{"formula": "La3As2Bi", "sg": "P-3m1", "xc": "MACE-MPA-0 (machine-learned potential)", "unit cell volume (Z = 1) [Å³]": 191.8}
{"formula": "tetragonal KO2", "sg": "I4/mmm", "xc": "rVV10", "cell volume (Z = 2) [Å³]": 98.76, "volume per atom [Å³]": 16.46}
{"formula": "Co8Mn4Ge3Si", "sg": "R-3m", "xc": "r²SCAN", "conventional cell volume (hexagonal axes) [Å³]": 544.0, "number of formula units Z": 3}
{"formula": "InNi2", "sg": "Pnma", "xc": "r²SCAN", "cell volume V (Z = 4) [Å³]": 162.4}
{"formula": "zircon-type VScO4", "sg": "I4_1/amd", "xc": "r²SCAN", "unit cell volume (24 atoms) [Å³]": 281.3}
{"formula": "Mo2RhCo", "sg": "P4/mmm", "xc": "r2SCAN+rVV10", "unit cell volume [Å³]": 53.95, "number of formula units Z": 1}
{"formula": "Ga5P2AsBi2", "sg": "C2", "xc": "r²SCAN", "conventional cell volume [Å³]": 495.9, "number of formula units Z": 2, "volume per atom [Å³]": 24.80}
{"formula": "Sc6As2PSe3", "sg": "C2/m", "xc": "HSE03", "unit cell volume (24 atoms) [Å³]": 478.0}
{"formula": "Ce2AgAuSi2", "sg": "P3m1", "xc": "PBEsol", "volume of the conventional unit cell [Å³]": 126.8, "number of formula units Z": 1, "volume per atom [Å³]": 21.13}
{"formula": "Ba2Ag7Zn2", "sg": "C2/m", "xc": "r²SCAN", "unit cell volume (Z = 2) [Å³]": 528.2}
{"formula": "MnMgO2", "sg": "C2/m", "xc": "PBEsol", "cell volume [Å³]": 79.61, "number of formula units Z": 2, "volume per atom [Å³]": 9.951}
{"formula": "Al2KBr8", "sg": "P-1", "xc": "r2SCAN+rVV10", "unit cell volume (Z = 1) [Å³]": 372.9, "volume per atom [Å³]": 33.90}